DFT results

With HSE06, we obtain for InScZn2K2Cl12 (C2, #5) a formation energy of -1.7 eV per atom.
Calculations on PdEuSb (Pnma, #62) with r²SCAN yield a formation energy of -1.1 eV per atom.
With r²SCAN, we obtain for Rh4Tm3Ge13 (Pm-3n, #223) a formation energy of -0.5 eV per atom.
Calculations on Ir2Y3 (P-3m1, #164) with r²SCAN yield a formation energy of -0.8 eV per atom.
With r²SCAN, we obtain for CaPb4Se5 (I4/m) a formation energy of -1.0 eV per atom.
Calculations on K3CuC4N4 (R3c) with PBEsol yield a formation energy of -0.2 eV per atom.
With r²SCAN, we obtain for Au3AlSbBi (P21/m, #11) (remark: doubtful: it includes the strain energy of another functional's geometry) a formation energy of -0.1 eV per atom.
Calculations on Bi3SbO7 (P-1, #2) with r²SCAN yield a formation energy of -1.4 eV per atom.
With r²SCAN, we obtain for 27R-carborundum a formation energy of -0.3 eV per atom. In the lab, SiC (β, cubic, F-43m) shows a formation enthalpy of -65 kJ/mol, or -0.337 eV/atom (298 K).
With r²SCAN+rVV10, we obtain for K2AuI (P21/m) a formation energy of -0.9 eV per atom.
With r²SCAN, we obtain for Li4ZnF7 (Cm) a formation energy of -2.7 eV per atom.
With r²SCAN, we obtain for LiMgSc5V2N8 (P3m1) a formation energy of -1.7 eV per atom.
Calculations on AgPdMg2GeSb (Pmm2, #25) with r²SCAN+rVV10 yield a formation energy of -0.3 eV per atom.
With r²SCAN, we obtain for Pt12MgB4 (Im-3, #204) a formation energy of -0.3 eV per atom.
Calculations on MoVZr3C5 (Cm, #8) with r²SCAN+SOC (remark: doubtful: it includes the strain energy of another functional's geometry) yield a formation energy of -0.7 eV per atom.
With BEEF-vdW, we obtain for MgCu4Sn-type Ni4MgLa a formation energy of -0.3 eV per atom.
With r²SCAN, we obtain for AlHfNi6 (P-6m2, #187) a formation energy of -0.4 eV per atom.
Calculations on La2Rh3PtGe4 (P-4m2) with r²SCAN yield a formation energy of -0.9 eV per atom.
Calculations on PtLa2Se (R-3m, #166) with r²SCAN+rVV10 yield a formation energy of -1.7 eV per atom.
Calculations on C14H12F3NO4 (P-1, #2) with r²SCAN+rVV10 yield a formation energy of -0.4 eV per atom.
With HSE06, we obtain for BaCa2As2O8 (R-3m, #166) a formation energy of -2.3 eV per atom.
With r²SCAN+rVV10, we obtain for C10H18N4O6 (P-1) a formation energy of -0.5 eV per atom.
Calculations on LaRhF7 (P21/c) with r²SCAN yield a formation energy of -2.9 eV per atom.
Calculations on AgCaAs (P-62m, #189) with r²SCAN yield a formation energy of -0.9 eV per atom.